| compound | space group | theory | result | lab value |
|---|---|---|---|---|
| tetragonal GaN<sub>4</sub>NaSi<sub>2</sub> | I-4 | r2SCAN+rVV10 | density ρ 4.04 g/cm^3; energy relative to competing phases 159 meV/atom; cohesive energy (E<sub>coh</sub>) 5.10 eV per atom | - |
| cubic Cd<sub>2</sub>GeLi | F-43m | r2SCAN | density ρ 6.49 g/cm^3; cohesive energy (E<sub>coh</sub>) 1.92 eV per atom; electronic DOS g(E<sub>F</sub>) 0.361 per eV per atom | - |
| OsVF8 | P-1 | r2SCAN+U | density ρ 5.07 g/cm^3; energy relative to competing phases 56 meV/atom | - |
| monoclinic Co<sub>4</sub>Sc<sub>3</sub>Si<sub>8</sub>Zr<sub>5</sub> | Pm | r2SCAN | density ρ 5.44 g/cm^3; energy relative to competing phases 22 meV/atom; cohesive energy (E<sub>coh</sub>) 5.69 eV per atom; electronic DOS g(E<sub>F</sub>) 0.36 per eV per atom | - |
| tetragonal AlCr<sub>2</sub>F<sub>12</sub>K<sub>4</sub> | P4<sub>2</sub>/mmc | r2SCAN+U | density ρ 3.23 g/cm^3; energy relative to competing phases 57 meV/atom; electronic DOS g(E<sub>F</sub>) 0.05 per eV per atom | - |
| cubic Cs<sub>2</sub>F<sub>6</sub>GaTl | Fm-3m | r2SCAN | density ρ 5.65 g/cm^3; energy relative to competing phases -20 meV/atom; cohesive energy (E<sub>coh</sub>) 4.00 eV per atom | - |
| trigonal Cl<sub>6</sub>LiMnRu | P312 | r2SCAN+U+rVV10 | density ρ 3.31 g/cm^3; energy relative to competing phases 30 meV/atom | - |
| cubic CuF | F-43m | r2SCAN+rVV10 | density ρ 5.10 g/cm^3; cohesive energy (E<sub>coh</sub>) 3.43 eV per atom; electronic DOS g(E<sub>F</sub>) 0.635 per eV per atom | - |
| LaCu2Si2 | I4/mmm | r2SCAN+rVV10 | density ρ 6.34 g/cm^3; cohesive energy (E<sub>coh</sub>) 5.05 eV per atom; electronic DOS g(E<sub>F</sub>) 0.278 per eV per atom | - |
| tetragonal CHfNTa | P4/mmm | PBEsol | density ρ 14.31 g/cm^3; average nearest-neighbor distance 2.231 angstrom; a 3.156 angstrom; unit cell dimension c 4.491 angstrom; average distance from the Ta site to its 6 nearest neighbors 2.236 angstrom | - |
| Al2O2Te | Cmc21 | r2SCAN | density ρ 4.14 g/cm^3; energy relative to competing phases 177 meV/atom; cohesive energy (E<sub>coh</sub>) 5.24 eV per atom | - |
| MgIn | P4/mmm | PBE | density ρ 4.90 g/cm^3; energy relative to competing phases -24 meV/atom; cohesive energy (E<sub>coh</sub>) 2.00 eV per atom; electronic DOS g(E<sub>F</sub>) 0.41 per eV per atom | - |
| tetragonal LiN<sub>2</sub>Np | I4<sub>1</sub>/amd | r2SCAN | density ρ 8.68 g/cm^3; cohesive energy (E<sub>coh</sub>) 5.15 eV per atom; electronic DOS g(E<sub>F</sub>) 0.36 per eV per atom | - |
| tetragonal BaCsO<sub>4</sub>Ru | P4/nmm | r2SCAN | density ρ 6.25 g/cm^3; energy relative to competing phases 41 meV/atom; cohesive energy (E<sub>coh</sub>) 4.77 eV per atom | - |
| monoclinic Hg<sub>4</sub>NaO<sub>4</sub>Y | C2/c | r2SCAN | density ρ 9.10 g/cm^3; cohesive energy (E<sub>coh</sub>) 3.24 eV per atom | - |
| B1 CdTe | - | PBEsol | density ρ 7.354 g/cm^3; average nearest-neighbor distance 3.003 angstrom; a 6.007 angstrom; average distance from the Cd site to its 6 nearest neighbors 3.004 angstrom | CdTe (F-43m): density = 5.85 g/cm³ (300 K) |
| rhombohedral F<sub>3</sub>LiPd | R3c | r2SCAN | density ρ 4.79 g/cm^3; energy relative to competing phases 30 meV/atom; cohesive energy (E<sub>coh</sub>) 3.75 eV per atom | - |
| tetragonal B<sub>2</sub>RuTa<sub>2</sub> | P4/mbm | r2SCAN | density ρ 13.68 g/cm^3; energy relative to competing phases 38 meV/atom; cohesive energy (E<sub>coh</sub>) 7.64 eV per atom; electronic DOS g(E<sub>F</sub>) 0.35 per eV per atom | - |
| monoclinic Cs<sub>2</sub>Nb<sub>2</sub>OSe<sub>5</sub> | P2<sub>1</sub> | r2SCAN+rVV10 | density ρ 4.61 g/cm^3; energy relative to competing phases 64 meV/atom; cohesive energy (E<sub>coh</sub>) 4.54 eV per atom | - |
| LiScNiAl3 | Cmcm | PBE | density ρ 3.19 g/cm^3; energy relative to competing phases 81 meV/atom; cohesive energy (E<sub>coh</sub>) 3.89 eV per atom; electronic DOS g(E<sub>F</sub>) 0.41 per eV per atom | - |
| monoclinic CuO<sub>4</sub>Rb<sub>4</sub> | Cm | r2SCAN | density ρ 4.29 g/cm^3; cohesive energy (E<sub>coh</sub>) 3.14 eV per atom | - |
| Na3YBi2 | Pmn21 | r2SCAN+rVV10 | density ρ 5.46 g/cm^3; energy relative to competing phases 67 meV/atom; cohesive energy (E<sub>coh</sub>) 2.78 eV per atom | - |
| orthorhombic NiP<sub>3</sub>Si<sub>4</sub> | Pmn2<sub>1</sub> | r2SCAN | density ρ 3.06 g/cm^3; energy relative to competing phases 51 meV/atom; cohesive energy (E<sub>coh</sub>) 4.40 eV per atom; electronic DOS g(E<sub>F</sub>) 0.22 per eV per atom | - |
| rhombohedral Br<sub>6</sub>Hg<sub>3</sub>Te<sub>2</sub>Zr | R-3m | r2SCAN+rVV10 | density ρ 5.86 g/cm^3; energy relative to competing phases -18 meV/atom; cohesive energy (E<sub>coh</sub>) 2.76 eV per atom | - |